Calculated properties

orthorhombic ZrNb5 (No. 65) by DFT (r2SCAN) => convex hull distance ΔE_hull 59 meV/atom, cohesive energy 6.25 eV per atom, DOS at the Fermi level 1.51 per eV per atom, unrenormalized Sommerfeld coefficient γ0 21.42 mJ/(mol K²), density 8.18 g/cm³
i-MAX Sc2V4Al3C3 (No. 15) by DFT (r2SCAN) => convex hull distance ΔE_hull 0.0 meV/atom, cohesive energy 5.69 eV per atom, DOS at the Fermi level 0.61 per eV per atom, unrenormalized Sommerfeld coefficient γ0 17.3 mJ/(mol K²), density 4.28 g/cm³
tetragonal Sc4SnGe2 (No. 122) by DFT (r2SCAN) => convex hull distance ΔE_hull 29 meV/atom, cohesive energy 4.71 eV per atom, DOS at the Fermi level 0.16 per eV per atom, unrenormalized Sommerfeld coefficient γ0 2.59 mJ/(mol K²), density 4.93 g/cm³, E_form (SOC) -0.837 eV per atom
orthorhombic KCuZrTe2S (No. 63) by r²SCAN+rVV10 => convex hull distance ΔE_hull 18 meV/atom, cohesive energy 4.30 eV per atom, DOS at the Fermi level 0.03 per eV per atom, unrenormalized Sommerfeld coefficient γ0 0.42 mJ/(mol K²), density 5.19 g/cm³, E_form (SOC) -1.107 eV per atom